Simulation summary

Task: estimate the r²SCAN+rVV10 result for a neutral O monovacancy in Co<sub>6</sub>C<sub>13</sub>O<sub>12</sub>S<sub>2</sub> in Cc, #9 (oxygen-rich environment).
Answer: defect formation energy 5.87 eV

Task: estimate the DFT-r2SCAN result for Zr<sub>5</sub>Si<sub>4</sub> in R-3m, #166.
Answer: density of states within about 0.2 eV of the Fermi level 0.328 states/eV per atom

Q: What does DFT-HSE06 give for RaCe<sub>2</sub>CoS<sub>5</sub> in I4/mcm, #140?
A: The theoretical least direct gap is 2.39 eV.

Task: estimate the r²SCAN+rVV10 result for a calcium manganite (001) (Pnma)/tellurium(10-10) (P3<sub>1</sub>21) stack.
Answer: work of separation 0.65 J/m², shortest distance across 2.51 Å and interface dipole 0.51 eV

Q: What does DFT-r2SCAN give for La<sub>4</sub>CoAu<sub>2</sub> in C2/m, #12?
A: The bulk modulus is 46 GPa.

Task: estimate the r²SCAN+rVV10 result for CdGa<sub>2</sub>S<sub>2</sub>Se<sub>2</sub> in P1, #1.
Answer: volume 23.9 Å³/atom

Q: What does DFT-r2SCAN give for LiCuPu2O2Se2 in P-4m2?
A: The electron density of states mass is 2.9 m_e, the effective density of conduction states at 300 K is 1.3e+20 per cm³, the distance to the next conduction band of its spin is 0.03 eV, the distance to the conduction bottom of the other spin is 1.09 eV, the hole mass is 6.7 m_e and the hole density of states mass is 6.9 m_e.

Q: What does r²SCAN+rVV10 give for Rb<sub>6</sub>IBr<sub>2</sub>Cl<sub>3</sub> in C2/m, #12?
A: The electron mass (at 25° from [10−1]) is 0.40 m_e and the electron mass (across that direction) is 0.41 m_e.

Q: What does DFT-r2SCAN give for the (12-30) surface of AlO(NO3) in P63/m?
A: The surface energy is 0.44 J/m2.

Q: What does DFT-r2SCAN give for Rh<sub>2</sub>AlSi<sub>2</sub>(0001) in P-3m1, #164?
A: The work function is 4.94 eV.

Task: estimate the r²SCAN+rVV10 result for CuRe<sub>2</sub>O<sub>8</sub> in P-1, #2.
Answer: electron mass (at 5° from a) 8.5 m_e and electron mass (at 17° from the normal to the ab plane) 33 m_e

Q: What does DFT-r2SCAN give for IrIn<sub>6</sub> in P4/mmm, #123?
A: The states at Fermi level with spin-orbit coupling is 0.44 per eV per atom.

Q: What does DFT-r2SCAN give for MgMn2SnO6 in R3?
A: The volume is 10.7 Å³/atom.

Task: estimate the DFT-HSE06 result for Ba2BiPtO6 in Fm-3m.
Answer: theoretical band gap 0.00 eV

Q: What does DFT-r2SCAN give for Ga<sub>7</sub>S<sub>10</sub> in R32, #155?
A: The rms displacement at 298 K (Ga, c) is 0.097 Å, the rms displacement at 298 K (Ga, perpendicular to c) is 0.104 Å, the rms displacement at 298 K (S, c) is 0.110 Å and the rms displacement at 298 K (S, perpendicular to c) is 0.106 Å.

Q: What does r²SCAN + spin-orbit coupling give for RbSb in P212121?
A: The valence spin splitting is 14 meV, the valence spin splitting coefficient α is 0.47 eV Å, the conduction spin splitting is 17 meV and the conduction spin splitting coefficient α is 0.24 eV Å.

Task: estimate the DFT-r2SCAN result for Sc<sub>4</sub>C<sub>2</sub>Sb in Cmcm, #63.
Answer: states at the Fermi level per eV per atom of its element (Sc 3d) 0.45, states at the Fermi level per eV per atom of its element (C 2p) 0.040, states at the Fermi level per eV per atom of its element (Sb 5s) 0.003 and states at the Fermi level per eV per atom of its element (Sb 5p) 0.23

Task: estimate the HSE06 + spin-orbit coupling result for hole transport in Ba<sub>5</sub>Sb<sub>3</sub>F in I4/mcm, #140.
Answer: Seebeck coefficient at 600 K (doping 1e+18 per cm³) 503 μV/K, Seebeck coefficient at 600 K (doping 1e+19 per cm³) 309 μV/K, Seebeck coefficient at 600 K (doping 1e+20 per cm³) 144 μV/K and Seebeck coefficient at 600 K (doping 1e+21 per cm³) 35 μV/K

Task: estimate the DFT-r2SCAN result for Pt<sub>9</sub>Cu<sub>2</sub>Zn in P4/mmm, #123.
Answer: states at Fermi level with spin-orbit coupling 0.78 per eV per atom and cohesive energy with spin-orbit coupling 4.83 eV/atom

Q: What does r²SCAN+rVV10 give for K<sub>3</sub>CrPu<sub>3</sub>S<sub>8</sub> in R-3m, #166?
A: The theoretical whole band gap of the insulating spin is 3.09 eV.

Q: What does DFT-PBEsol give for double perovskite Ca<sub>3</sub>WO<sub>6</sub>?
A: The lowest optical phonon at the zone centre (negative if imaginary) is 73.09 cm⁻¹.

Q: What does r²SCAN+U+rVV10 give for K<sub>2</sub>MnBr<sub>4</sub>Cl<sub>2</sub> in C2/m, #12?
A: The distance to the next valence band of its spin is 0.21 eV.

Task: estimate the DFT-r2SCAN result for MoFe4Ir in F-43m.
Answer: states at the Fermi level 0.76 per eV per atom

Task: estimate the r²SCAN+rVV10 result for La<sub>4</sub>PtBr<sub>5</sub> in P-1, #2.
Answer: net moment 0.00 μB/atom

Q: What does DFT-PBEsol give for Nb<sub>3</sub>Al in P4/mmm, #123 (remark: doubtful)?
A: The mean Fermi velocity is 3.491 10⁵ m/s.

Task: estimate the DFT-HSE06 result for AlCrTaO<sub>6</sub> in P4<sub>2</sub>nm, #102.
Answer: sizes of the largest moments within atomic spheres (Cr) 1.74 μB

Task: estimate the r²SCAN+U result for SrCdCoF<sub>6</sub> in P-31c, #163.
Answer: electron density of states mass 0.38 m_e, effective density of conduction states at 300 K 5.8e+18 per cm³, distance to the next conduction band of its spin 0.53 eV, distance to the conduction bottom of the other spin 0.07 eV, hole density of states mass 30 m_e and effective density of valence states at 300 K 4e+21 per cm³

Task: estimate the Meep, on r²SCAN result for Zr<sub>2</sub>Cr<sub>4</sub>Si<sub>5</sub> in Ibam, #72.
Answer: wire-grid extinction ratio at 365 nm 32.4 dB and wire-grid transmittance at 365 nm 65 %

Q: What does DFT-r2SCAN give for Tb<sub>3</sub>NiGe<sub>2</sub> in Pnma, #62?
A: The states at the Fermi level is 0.39 per eV per atom.

Task: estimate the DFT-r2SCAN result for a self-localized hole in ZnSe<sub>2</sub>O<sub>5</sub> in Pbcn, #60 (remark: no self-trapped carrier was found).
Answer: trapping energy 0.00 eV

Q: What does GLLB-SC give for MgCd3Te4 in Pmm2?
A: The theoretical band gap is 1.98 eV.

Task: estimate the DFT-r2SCAN result for Y3AuGa12 in P4/mmm.
Answer: reflectance (450 nm) 71 %, reflectance (550 nm) 73 %, reflectance (633 nm) 70 % and reflectance (650 nm) 70 %